Within r2SCAN+U+rVV10, CoPO₃F·3H₂O in P-1, no. 2 is found to have a ⟨V_Bader⟩(Co) of 9.2 Å3, a ⟨V_Bader⟩(H) of 1.7 Å3, a ⟨V_Bader⟩(P) of 2.8 Å3, a ⟨V_Bader⟩(O) of 15.5 Å3 and a ⟨V_Bader⟩(F) of 14.6 Å3.
Ag₅Cl₂F₅ in P-1, no. 2 was studied in r2SCAN meta-GGA, where its average Bader charge of Ag equals 0.89 e, its average Bader charge of Cl equals -0.46 e and its average Bader charge of F equals -0.71 e.
TiPd3Si5 in Imm2 was studied in r2SCAN meta-GGA, where its theoretical density equals 5.776 g/cm³, its average nearest-neighbor distance ⟨dNN⟩ equals 2.488 Å, its length of lattice vector a equals 4.086 Å, its b equals 12.44 Å, its cell length c equals 5.741 Å and its avg. NN distance at the Ti site (10 neighbors) equals 2.747 Å.
Within r2SCAN meta-GGA, A15 Nb₃Te is found to have a r²SCAN work of adhesion Wad with MgO(001) of 1.22 J m-2 and a wetting ratio on MgO(001) (r2SCAN) of 0.37.
Within r2SCAN meta-GGA, Rh₄InSb₃ in Pm, no. 6 is found to have a Rh-4d N(EF) per eV per Rh atom of 0.20, an In-5s N(EF) per eV per In atom of 0.022, an In-5p N(EF) per eV per In atom of 0.11, a Sb-5s N(EF) per eV per Sb atom of 0.025 and a Sb-5p N(EF) per eV per Sb atom of 0.14.
Within r2SCAN+rVV10, 4H-SnSe₂ (at 600 K) is found to have a median heat-carrier MFP of 16 nm, a median heat-carrier speed of 2.2 km/s and a median τ of heat-carrying phonons of 5.0 ps.
alpha-Ce in Fm-3m, no. 225 was studied in r2SCAN meta-GGA, where its unscreened plasma energy ħω_pl equals 4.6 eV, its rms Fermi velocity √⟨v_F²⟩ equals 0.37 ×10⁶ m/s, its spin-summed Fermi-level DOS equals 1.53 per eV per atom, its total e–ph coupling constant equals 0.25, its transport EPC parameter equals 0.33 and its λtr-weighted median phonon energy equals 10 meV.
Within r2SCAN+U, double perovskite NiMnSc₂O₆ is found to have a pressure coefficient of the band gap dE_g/dP of 14.9 meV/GPa, a computed ∂Eg/∂(ln V) of -2.90 eV, a computed dE_g^dir/d ln V of -2.52 eV, a normalized volume derivative of the magnetic moment, (V/M)(dM/dV) of 0.21 and an incompressibility K of 195 GPa.
Within r2SCAN meta-GGA, Zr₄Ni in P-1, no. 2 is found to have a Vzz at the Ni nucleus of 5.85 ×10²¹ V/m², an EFG asymmetry (Ni) of 0.39, a Ni NQCC (absolute value) of 22.9 MHz and a highest nuclear quadrupole resonance frequency of nickel of 11.7 MHz.
BaSrZnN₂ in I4mm, no. 107 was studied in r2SCAN meta-GGA, where its K0 equals 64 GPa.
Within r2SCAN meta-GGA, NaTiNbSe₄ in Cm, no. 8 is found to have a Ti NQCC (absolute value) of 13.9 MHz, a highest nuclear quadrupole resonance frequency of titanium of 2.97 MHz, a Vzz at the Nb nucleus of -5.77 ×10²¹ V/m², an EFG asymmetry (Nb) of 0.21, a Nb NQCC (absolute value) of 44.7 MHz and a highest nuclear quadrupole resonance frequency of niobium of 7.42 MHz.
Cu2AlBS4 in I-4 was studied in r2SCAN meta-GGA, where its isotropic average of the static dielectric tensor equals 8.5, its mean energy ⟨ħω⟩ of the polar phonon modes equals 58 meV and its mean phonon energy equals 37 meV.